Computed values

Within r2SCAN with HSE06 band edges, ScSi deposited on Si(100), with interfacial S (remark: this method failed its lab check) is found to have an n-SBH of 0.30 eV and a p-SBH of 0.82 eV. Within DFT (r2SCAN), YZn₄ (Cmcm, no. 63) (remark: metallic, and in good metals electrons carry most of the heat) is found to have a B/G ratio of 3.39, a v_l of 4.25 km/s, a v_t of 1.95 km/s, a v_m of 2.20 km/s, a T_Debye of 252 K and a minimum lattice thermal conductivity of 0.67 W m⁻¹ K⁻¹. Within DFT (r2SCAN), Nb₄N₅ (I4/m, no. 87) (at 300 kelvin) (remark: metallic, and in good metals electrons carry most of the heat; the lattice part leaves out scattering by electrons, so may be too high) is found to have an electronic contribution to the thermal conductivity at room temperature (Wiedemann–Franz law) of 6.7 W m⁻¹ K⁻¹, a κ_L of 15 W m⁻¹ K⁻¹, a lattice thermal conductivity without isotope scattering of 15 W m⁻¹ K⁻¹, a lattice thermal conductivity κ_L for 100 nm grains of 8.4 W m⁻¹ K⁻¹, a lattice contribution to the thermal diffusivity of 5.4 mm²/s, a constant-volume volumetric heat capacity ρc_v of 2.76 MJ/(m³ K) and an anharmonic phonon line width in % of frequency (heat-capacity-weighted average) of 0.92. Within DFT (r2SCAN), Hf₆NS (R3̄, no. 148) is found to have a calculated VBM–CBM gap of 0.00 eV. A Li dopant on a Zn site in ZnTiF₆ (R3̄, no. 148) was studied in r2SCAN with HSE06 band edges (remark: further charges may be stable), where its PL band width W(300 K) for electron capture by the 0 state equals 0.92 eV. Co2ZnSi (Fm-3m) (double counting: fixed, bands: pbesol, kelvin: 600) was studied in PBEsol+DMFT at 600 K with a fixed double counting, where its magnetic-ion character at the poorer band edge in DMFT, set to 0 if gapless or if a wide band determines the gap equals 0.00 %. Within DFT (r2SCAN), KCr₅Se₈ (C2/m, no. 12) is found to have a shortest Cr–Se bond length of 2.49 Å and a shortest K–Se bond length of 3.47 Å. Within r2SCAN+rVV10, BaSrMgAsP (Cmc2₁, no. 36) is found to have a bulk modulus B_0 of 41 GPa. Within r2SCAN+rVV10, Pbcn CaB2O4(001) on F-43m NdPdBi(110) is found to have a work of separation of 0.65 J m-2, a smallest cross-interface atomic separation of 2.41 Å and an interface dipole barrier of -0.72 eV. C on O's site in RbZn2(HPO4)(PO4) (P-1) (site 2i at 0.43 0.7 0.55) was studied in r2SCAN with HSE06 band edges, where its ε(2+/+) − E_v equals 0.96 eV, its E_c − ε(2+/+) equals 5.00 eV, its ε(+/0) − E_v equals 3.22 eV, its E_c − ε(+/0) equals 2.74 eV, its ε(0/−) − E_v equals 3.77 eV and its E_c − ε(0/−) equals 2.19 eV. ordered Hg₀.₄Zn₀.₆S (R3m, no. 160) was studied in DFT (PBEsol), where its lowest zone-centre optic mode frequency (negative when imaginary) equals 23.04 cm^-1. Within hybrid DFT (HSE06), F at an interstitial site neighboring an Al dopant on a Si site in quartz (SiO₂) (P3₂21, no. 154) (remark: Al_Si–F_i can rearrange into a lower defect) is found to have a total magnetic moment in charge state +1 of 1 μ_B, a total magnetic moment in charge state -1 of 1 μ_B and a total magnetic moment in charge state -2 of 0 μ_B. Within DFT (r2SCAN), Ti2VPtC (P4/mmm) is found to have an ε_1 at 633 nm of 6.6 and an absorptive part ε_2 of the complex permittivity for 633 nm light of 24. Ni₄CuIn (F4̄3m, no. 216) was studied in DFT (LDA), where its electronic density of states near the Fermi level (within about 0.2 eV) equals 0.910 states/eV per atom. Within DFT (r2SCAN), Zr2Pd2Ga3 (C2/m) is found to have an ε_2^inter(0.5 eV) of 49, an ε_2^inter(0.75 eV) of 34, an ε_2^inter(1 eV) of 38, an ε_2^inter(1.25 eV) of 37, an ε_2^inter(1.5 eV) of 26 and an ε_2^inter(2 eV) of 19. Within PBE0, Al on Ge's site in α-quartz GeO2 (P3121) is found to have an ε(+/0) − E_v of 0.91 eV and an ε(0/−) − E_v of 1.84 eV.